- Sc11Nb3O24 (space group P1), Mg on Sc's site, site 1a at 0.02 0.8 0.68: r2SCAN with HSE06 band edges (remark: further charges may be stable) ZPL energy for electron capture by the 0 charge state 3.87 eV, lattice reorganization energy λ (e⁻ capture, initial q = 0) 1.20 eV, average phonon energy ⟨ħω⟩ for electron trapping at a defect of charge 0 57 meV, HR factor S, lower limit (e⁻ capture, charge state 0) 20.9, classical electron capture barrier for charge state 0 1.49 eV, PL peak position for radiative electron capture by the 0 charge state 2.67 eV
- elpasolite Cs2NaScF6, fluorine vacancy defect: r2SCAN with HSE06 band edges ZPL (h⁺ capture at q = 0) 6.81 eV, Franck–Condon relaxation energy on hole trapping by the 0 charge state 1.39 eV, mean phonon energy ħω for hole capture at q = 0 42 meV, Huang–Rhys factor S (lower bound, hole capture, q = 0) 32.8, PL band maximum ħω_max for radiative capture of a VBM hole in charge state 0 5.42 eV
- Sr2TeF2 (space group I4/mmm), native fluorine interstitial: r2SCAN with HSE06 band edges ZPL energy for electron capture by the 0 charge state 2.37 eV, lattice reorganization energy λ (e⁻ capture, initial q = 0) 0.97 eV, average phonon energy ⟨ħω⟩ for electron trapping at a defect of charge 0 34 meV, HR factor S, lower limit (e⁻ capture, charge state 0) 28.1, classical electron capture barrier for charge state 0 0.51 eV, PL peak position for radiative electron capture by the 0 charge state 1.40 eV
- β-silicon nitride, boron replacing nitrogen, site 2c at 1/3 2/3 0.25: hybrid DFT (HSE06) ZPL (h⁺ capture at q = -1) 3.73 eV, Franck–Condon relaxation energy on hole trapping by the -1 charge state 1.09 eV, mean phonon energy ħω for hole capture at q = -1 71 meV, Huang–Rhys factor S (lower bound, hole capture, q = -1) 15.4, classical nonradiative hole-trapping barrier (defect charge -1 before capture) 1.60 eV, PL band maximum ħω_max for radiative capture of a VBM hole in charge state -1 2.64 eV
- Al2Si2O7 (space group C2/c), aluminum antisite on the silicon site: r2SCAN with HSE06 band edges ZPL energy for electron capture by the 0 charge state 5.53 eV, lattice reorganization energy λ (e⁻ capture, initial q = 0) 1.20 eV, average phonon energy ⟨ħω⟩ for electron trapping at a defect of charge 0 82 meV, HR factor S, lower limit (e⁻ capture, charge state 0) 14.6, classical electron capture barrier for charge state 0 3.90 eV, PL peak position for radiative electron capture by the 0 charge state 4.33 eV
- BaMg5Bi4 (space group P-3m1), chromium replacing magnesium, site 2d at 1/3 2/3 0.2: r2SCAN+rVV10 with HSE06 band edges ZPL (h⁺ capture at q = -1) 0.30 eV, Franck–Condon relaxation energy on hole trapping by the -1 charge state 0.14 eV, mean phonon energy ħω for hole capture at q = -1 17 meV, Huang–Rhys factor S (lower bound, hole capture, q = -1) 8.4, classical nonradiative hole-trapping barrier (defect charge -1 before capture) 0.05 eV
- Ag2GeTeS2 (space group Imm2), sulfur antisite on the germanium site: r2SCAN+rVV10 with HSE06 band edges ZPL (h⁺ capture at q = -1) 0.83 eV, Franck–Condon relaxation energy on hole trapping by the -1 charge state 0.12 eV, PL band maximum ħω_max for radiative capture of a VBM hole in charge state -1 0.70 eV, full width at half maximum of the emission band at room temperature for hole capture at charge -1 0.19 eV
- scandium aluminate perovskite, europium replacing scandium: r2SCAN with HSE06 band edges ZPL (h⁺ capture at q = -1) 4.23 eV, Franck–Condon relaxation energy on hole trapping by the -1 charge state 0.74 eV, mean phonon energy ħω for hole capture at q = -1 76 meV, Huang–Rhys factor S (lower bound, hole capture, q = -1) 9.7, classical nonradiative hole-trapping barrier (defect charge -1 before capture) 4.12 eV, PL band maximum ħω_max for radiative capture of a VBM hole in charge state -1 3.49 eV
- Ba3Sc(CO3)F7 (space group Cmcm), sulfur replacing fluorine, site 16h at 0.12 0.24 0.5: r2SCAN with HSE06 band edges (remark: further charges may be stable) ZPL energy for electron capture by the 0 charge state 4.42 eV, lattice reorganization energy λ (e⁻ capture, initial q = 0) 1.51 eV, average phonon energy ⟨ħω⟩ for electron trapping at a defect of charge 0 41 meV, HR factor S, lower limit (e⁻ capture, charge state 0) 37.1, classical electron capture barrier for charge state 0 1.41 eV, PL peak position for radiative electron capture by the 0 charge state 2.91 eV
- Ba2AsSe3Br (space group Pnma), Br on Se's site, site 8d at 0.21 0.0 0.42: r2SCAN+rVV10 with HSE06 band edges ZPL (h⁺ capture at q = -1) 1.45 eV, Franck–Condon relaxation energy on hole trapping by the -1 charge state 0.45 eV, mean phonon energy ħω for hole capture at q = -1 19 meV, Huang–Rhys factor S (lower bound, hole capture, q = -1) 23.7, classical nonradiative hole-trapping barrier (defect charge -1 before capture) 0.55 eV, PL band maximum ħω_max for radiative capture of a VBM hole in charge state -1 1.00 eV
- thulium titanate (space group Fd-3m), titanium antisite on the thulium site: r2SCAN with HSE06 band edges (remark: further charges may be stable) ZPL (h⁺ capture at q = 0) 3.44 eV, Franck–Condon relaxation energy on hole trapping by the 0 charge state 0.95 eV, mean phonon energy ħω for hole capture at q = 0 71 meV, Huang–Rhys factor S (lower bound, hole capture, q = 0) 13.3, classical nonradiative hole-trapping barrier (defect charge 0 before capture) 1.64 eV, PL band maximum ħω_max for radiative capture of a VBM hole in charge state 0 2.49 eV
- BaGeSiS4 (space group P21/m), P on Si's site: r2SCAN+rVV10 with HSE06 band edges ZPL energy for electron capture by the 0 charge state 2.00 eV, lattice reorganization energy λ (e⁻ capture, initial q = 0) 0.94 eV, average phonon energy ⟨ħω⟩ for electron trapping at a defect of charge 0 25 meV, HR factor S, lower limit (e⁻ capture, charge state 0) 37.5, classical electron capture barrier for charge state 0 0.30 eV, PL peak position for radiative electron capture by the 0 charge state 1.07 eV
- LaPdSbO6 (space group P312), iron replacing antimony: r2SCAN with HSE06 band edges ZPL (h⁺ capture at q = -1) 2.33 eV, Franck–Condon relaxation energy on hole trapping by the -1 charge state 0.45 eV, mean phonon energy ħω for hole capture at q = -1 56 meV, Huang–Rhys factor S (lower bound, hole capture, q = -1) 8.0, PL band maximum ħω_max for radiative capture of a VBM hole in charge state -1 1.89 eV
- bixbyite indium oxide (space group Ia-3), oxygen vacancy defect: DD-RSH-CAM (remark: further charges may be stable) ZPL (h⁺ capture at q = +1) 3.25 eV, Franck–Condon relaxation energy on hole trapping by the +1 charge state 0.62 eV, mean phonon energy ħω for hole capture at q = +1 49 meV, Huang–Rhys factor S (lower bound, hole capture, q = +1) 12.6, classical nonradiative hole-trapping barrier (defect charge +1 before capture) 2.80 eV, PL band maximum ħω_max for radiative capture of a VBM hole in charge state +1 2.63 eV
- ordered Mg0.25Hg0.25Cd0.5S (space group I-42m), europium replacing mercury: r2SCAN+rVV10 with HSE06 band edges ZPL energy for electron capture by the +1 charge state 1.37 eV, lattice reorganization energy λ (e⁻ capture, initial q = +1) 0.23 eV, average phonon energy ⟨ħω⟩ for electron trapping at a defect of charge +1 34 meV, HR factor S, lower limit (e⁻ capture, charge state +1) 6.9, classical electron capture barrier for charge state +1 1.39 eV, PL peak position for radiative electron capture by the +1 charge state 1.13 eV
- ordered ZnSn0.5Si0.5N2 (space group Pmn2_1), silicon vacancy defect: r2SCAN with HSE06 band edges ZPL (h⁺ capture at q = +1) 1.34 eV, Franck–Condon relaxation energy on hole trapping by the +1 charge state 0.57 eV, mean phonon energy ħω for hole capture at q = +1 63 meV, Huang–Rhys factor S (lower bound, hole capture, q = +1) 9.0, classical nonradiative hole-trapping barrier (defect charge +1 before capture) 0.26 eV, PL band maximum ħω_max for radiative capture of a VBM hole in charge state +1 0.77 eV
- cubic zinc selenide, titanium replacing zinc: hybrid DFT (HSE06) ZPL (h⁺ capture at q = 0) 1.40 eV, Franck–Condon relaxation energy on hole trapping by the 0 charge state 0.30 eV, mean phonon energy ħω for hole capture at q = 0 25 meV, Huang–Rhys factor S (lower bound, hole capture, q = 0) 11.9, classical nonradiative hole-trapping barrier (defect charge 0 before capture) 1.02 eV, PL band maximum ħω_max for radiative capture of a VBM hole in charge state 0 1.10 eV
- BiIn3S4 (space group Cc), native bismuth interstitial: r2SCAN+rVV10 with HSE06 band edges (remark: further charges may be stable) ZPL energy for electron capture by the +2 charge state 0.68 eV, lattice reorganization energy λ (e⁻ capture, initial q = +2) 0.21 eV, average phonon energy ⟨ħω⟩ for electron trapping at a defect of charge +2 16 meV, HR factor S, lower limit (e⁻ capture, charge state +2) 12.9, classical electron capture barrier for charge state +2 0.27 eV, PL peak position for radiative electron capture by the +2 charge state 0.47 eV
- γ-yttrium disilicate, nitrogen replacing oxygen, site 2a at 0 0 0: r2SCAN with HSE06 band edges ZPL energy for electron capture by the 0 charge state 3.95 eV, lattice reorganization energy λ (e⁻ capture, initial q = 0) 1.29 eV, average phonon energy ⟨ħω⟩ for electron trapping at a defect of charge 0 85 meV, HR factor S, lower limit (e⁻ capture, charge state 0) 15.2, classical electron capture barrier for charge state 0 1.37 eV, PL peak position for radiative electron capture by the 0 charge state 2.66 eV
- Hg2BeTe3 (space group Cmc2_1), beryllium vacancy defect: r2SCAN+rVV10 with HSE06 band edges (remark: further charges may be stable) ZPL energy for electron capture by the 0 charge state 0.92 eV, lattice reorganization energy λ (e⁻ capture, initial q = 0) 0.84 eV, average phonon energy ⟨ħω⟩ for electron trapping at a defect of charge 0 11 meV, HR factor S, lower limit (e⁻ capture, charge state 0) 74.9, classical electron capture barrier for charge state 0 0.00 eV
- beta-aluminum titanate (space group Cmcm), gallium replacing titanium: r2SCAN with HSE06 band edges (remark: further charges may be stable) ZPL energy for electron capture by the 0 charge state 3.41 eV, lattice reorganization energy λ (e⁻ capture, initial q = 0) 1.22 eV, average phonon energy ⟨ħω⟩ for electron trapping at a defect of charge 0 68 meV, HR factor S, lower limit (e⁻ capture, charge state 0) 18.0, classical electron capture barrier for charge state 0 0.98 eV, PL peak position for radiative electron capture by the 0 charge state 2.19 eV
- C (space group Fd-3m), Ce on C's site: hybrid DFT (HSE06) ZPL energy for electron capture by the +1 charge state 3.92 eV, average phonon energy ⟨ħω⟩ for electron trapping at a defect of charge +1 65 meV
- wurtzite AlN (space group P63mc), B on N's site: hybrid DFT (HSE06) ZPL (h⁺ capture at q = -1) 2.87 eV, Franck–Condon relaxation energy on hole trapping by the -1 charge state 0.77 eV, mean phonon energy ħω for hole capture at q = -1 74 meV, Huang–Rhys factor S (lower bound, hole capture, q = -1) 10.4, classical nonradiative hole-trapping barrier (defect charge -1 before capture) 1.41 eV, PL band maximum ħω_max for radiative capture of a VBM hole in charge state -1 2.09 eV
- Hf3O3N2 (space group Cmcm), Cr on Hf's site, site 8f at 0 0.14 0.56: r2SCAN with HSE06 band edges ZPL energy for electron capture by the 0 charge state 2.83 eV, lattice reorganization energy λ (e⁻ capture, initial q = 0) 1.01 eV, average phonon energy ⟨ħω⟩ for electron trapping at a defect of charge 0 70 meV, HR factor S, lower limit (e⁻ capture, charge state 0) 14.4, classical electron capture barrier for charge state 0 0.82 eV, PL peak position for radiative electron capture by the 0 charge state 1.82 eV